First-principles data

According to r2SCAN, InTi<sub>4</sub>S<sub>8</sub> (F-43m) has a unit cell volume (52 atoms) of 1057 Å³.
At the r²SCAN+U level, KMnCl3 (Pnma) shows a cell volume (20 atoms) of 497.6 Å³.
According to r²SCAN+SOC, Al2B2P3Sb (P3m1) has a unit-cell volume (Z = 1) of 140.5 Å³.
According to PET-OMAD-S (machine-learned potential), KNaLiRhH<sub>6</sub> (F-43m) has a unit cell volume (40 atoms) of 426.2 Å³.